Calculated properties

## Ba6As3Se [#14]
r2SCAN+rVV10 results
nearest neighbours (Ba–As): 3.15 Å
nearest neighbours (Ba–Se): 3.17 Å

## C7NBrF4 [#33]
r2SCAN+rVV10 results
mean Bader charge (C): 0.55 e
mean Bader charge (N): -1.23 e
mean Bader charge (Br): 0.10 e
mean Bader charge (F): -0.67 e

## AuAgO2 [#14], F_{O} defect, μi fixed by the host's decomposition phases
r2SCAN with HSE06 band edges results
formation energy with Fermi level at valence band top (charge +1): 0.50 eV
formation energy with Fermi level at valence band top (charge 0): 1.63 eV
formation energy with Fermi level at valence band top (charge -1): 2.90 eV

## Mg3N6Te2 [#12]
HSE06 with spin-orbit coupling results
excess of the least direct gap over the band gap by HSE06 with spin-orbit coupling: 0.15 eV
narrowing of HSE06's band gap by spin-orbit coupling: -0.01 eV

## IrHgF6 [#148]
DFT-r2SCAN results
computed least direct gap: 0.44 eV

## Cu5Y4As8 [#38]
DFT-r2SCAN results
nearest neighbours (Cu–As): 2.34 Å
nearest neighbours (Y–As): 2.96 Å

## Zn5MgS2Se4 [#8], -1% [001] uniaxial strain
DFT-PBEsol results
lowest optical phonon at the zone centre (negative if imaginary): 47.24 cm⁻¹
mean electronic relative permittivity: 6.429
long-wavelength refractive index (mean over directions): 2.535

## PuI2 [#186]
r2SCAN+rVV10 results
net magnetic moment: 2.00 μB per atom

## InCa4Ge [#15]
DFT-r2SCAN results
unscreened plasma energy of free electrons: 2.32 eV
least unscreened plasma energy over polarisations: 0.43 eV
lowest plasmon: 6.80 eV
plasmonic quality −ε1/ε2 at 633 nm: 0.42
sunlight absorbed by an opaque piece: 44 %
daylight through a 10 nm film: 40 %

## MnCr(PO4)2 [P21/m]
r2SCAN+U and HSE06 results
electronic permittivity: 3.53
ionic permittivity: 4.33
refractive index: 1.88
birefringence: 0.147
reflectance below the gap: 0.093
electronic polarisability: 14.4 Å³ per formula unit

## SnCO3 [#62]
r2SCAN+rVV10 results
remark: has imaginary modes
most imaginary phonon frequency: -19 cm-1
highest phonon frequency: 1609 cm-1
highest longitudinal phonon frequency at gamma: 1609 cm-1

## RhPSe [#198], Sb_{Se} defect, in the growth limit that most favours this defect
r2SCAN with HSE06 band edges results
formation energy with Fermi level in mid gap: 0.90 eV

## La8CoPt2 [C2/m]
DFT-r2SCAN results
hydrostatic bulk modulus: 28.3 GPa

## Cu3Pt [#139]
DFT-r2SCAN results
mean interband ε2 from 800 to 2500 nm: 26

## C16H15N3S2 [#2]
r2SCAN+rVV10 results
electron mass (at 6° from a): 2.5 m_e
electron mass (at 5° from the normal to the ac plane): 5.7 m_e
electron mass (at 10° from c): 14 m_e

## monoclinic HfO2 [#14], Mg_{Hf}-Y_{Hf}
DFT-HSE06 results
remark: the host may rearrange around Mg_Hf–Y_Hf(+2)
net spin moment (charge +2): 3 μB

## MoS2 [#136]
DFT-PBEsol results
lowest optical phonon at the zone centre (negative if imaginary): -60.87 cm⁻¹

## WLiSbO6 [#60]
DFT-r2SCAN results
energy above hull: 0.0 meV/atom
cohesive energy: 5.30 eV/atom
density: 6.64 g/cm³
formation energy with spin-orbit coupling: -2.051 eV/atom

## Pnma La2TiO5(001) on Pnma Sb2S3(100)
r2SCAN+rVV10 results
work of separation: 0.710 J/m²
shortest distance across: 2.11 Å
interface dipole: -1.50 eV

## UTlO3 [#221]
r2SCAN+U results
volume: 16.3 Å³ per atom

## Pd8Ru [#139]
DFT-r2SCAN results
formation energy: 0.04 eV per atom

## AlRhRuZr [#216]
DFT-r2SCAN results
interband ε2 (3 eV): 16
interband ε2 (5 eV): 15

## MnSrSbO6 [#149]
r2SCAN+U results
bulk modulus: 102 GPa

## YSH [#194], -1% biaxial strain parallel to (11-20)
DFT-HSE06 results
strain normal to the (11-20) plane: 0.471 %